r2SCAN+rVV10 gives AgMg2GaTe4 (space group Pmn21) a net magnetic moment of 0.00 μB/formula unit.
r²SCAN gives Au2CdBi (space group P-6m2) a magnetic moment of 0.00 μB/formula unit.
r2SCAN+D4 gives GdAg2 (space group I4/mmm) (remark: in its own antiferromagnetic order) a magnetic moment per formula unit of 0.00 μB.
r²SCAN predicts that SrCaAu2 (space group Fm-3m) has a net moment m per formula unit of 0.00 μB.
r2SCAN+U gives Fe2Cr3O12 (space group R32) a total magnetic moment per formula unit of 0.00 μB.
r²SCAN predicts that KVS2 (space group R-3m) (remark: the magnetic order is undecided) has a net moment per formula unit of 2.0 μB.
PBEsol gives NiFe (space group Pm-3m) a magnetic moment of 3.46 μB/formula unit.
r²SCAN predicts that Ba2CrUO6 (space group Fm-3m) has a total spin moment per formula unit of 0.00 μB.
PBEsol predicts that Ir3Co7 (space group P3m1) (remark: another spin order may be lower) has a magnetic moment of 11.33 μB/formula unit.
r²SCAN gives Rh2Pt8Sn (space group C2/m) a net moment per formula unit of 3.25 μB.
revPBE gives γ′-Ni3Al a net magnetic moment of 0.47 μB per formula unit.
r2SCAN+rVV10 gives Cu5Si2 (space group Cmcm) a total spin moment per formula unit of 0.00 μB.
r2SCAN+rVV10 gives Cs2PbMgTe4 (space group I-42m) a total spin moment of 0.00 μB per formula unit.
HSE06 predicts that CaBe2P2 (space group P-3m1) has a magnetic moment of 0.00 μB/formula unit.
r2SCAN+U+rVV10 predicts that Na5Fe6O12 (space group P-1) (remark: the magnetic order is undecided) has a total magnetic moment per formula unit of 9.00 μB.
LAK gives YCo4B (space group P6/mmm) a magnetic moment per formula unit of 5.49 μB.